Computed values

Task: estimate the r2SCAN+D3(BJ) result for ordered PtSSe0.5Te0.5 in P21/m.
Answer: b 3.709 Å, c lattice constant 12.83 Å, D_calc 8.620 g/cm3, average nearest-neighbor distance 2.456 Å, angle between the a and c axes of the conventional cell 91.06 degrees and d_min(Te–first shell) 2.622 Å

Q: What does r2SCAN+D3(BJ) give for C2H3AuClN in P21/m?
A: The b is 6.155 Å, the c lattice constant is 9.050 Å, the D_calc is 4.132 g/cm3, the average nearest-neighbor distance is 1.358 Å and the angle between the a and c axes of the conventional cell is 92.78 degrees.